Computed values

Calculations on a random alloy of Cu2Zn0.25Co0.75GeS4 in I-42m with r2SCAN yield a site-averaged size of the atomic-sphere spin moment on cobalt of 2.24 μ_B.

With PBEsol, we obtain for HfTa in No. 221 (-2.25% biaxial strain in the (001) plane, other dimensions held) a lowest optical-branch frequency at the BZ center (negative for an imaginary mode) of 153.0 1/cm.

Calculations on Ag5AlF8 in No. 82 with r2SCAN yield a m_e* of 0.55 m_0.

With r2SCAN shifted to the HSE06 gap, we obtain for BiF6Sc in No. 148 a real part of the refractive index at 589 nm with the electric field perpendicular to c of 1.56 and an index of refraction along c at a wavelength of 589 nm of 1.57.

Calculations on CuMgNiSc(110) surface in No. 216 (8.8 Å film) with r2SCAN yield a γ_surf of 1.34 J/m2.

Calculations on Pd6Ag3Ge in P21/m with r2SCAN yield a closest Pd–Ge contact distance of 2.44 angstrom, a closest Pd–Pd contact distance of 2.71 angstrom and a closest Pd–Ag contact distance of 2.75 angstrom.

Calculations on CLa6Pt2 in No. 14 with r2SCAN yield a ΔE_f of -0.67 eV/atom.

With rev-vdW-DF2, we obtain for brucite-type FeH2O2 a net magnetic moment μ of 0.80 μB/atom.

With r2SCAN, we obtain for Ba2Mg15Ag2 in R-3m a CIE L* of 90, a CIELAB a* (+ red, − green) of 0.00, a b* coordinate in CIELAB colour space of 2 and a chroma in the CIE L*a*b* colour space of 2.

Calculations on Pbam Bi2Al4O9(010) on Pnma Sn2S3(101) with r2SCAN+rVV10 with HSE06 band edges yield a valence-band edge of Bi2Al4O9 above that of Sn2S3 of -2.80 eV and a conduction-band edge of Bi2Al4O9 above that of Sn2S3 of -0.17 eV.

Calculations on the P_Si defect in BaRh2Si9 in No. 15 (site 4e at 0 0.75 0.25, in the growth that favours it most) with r2SCAN with HSE06 band edges (remark: further charges may be stable) yield a formation energy with the Fermi level at midgap of 0.66 eV.

Calculations on Ge4La2Pt3Rh in No. 115 with r2SCAN yield a computed band-gap energy of 0.00 eV.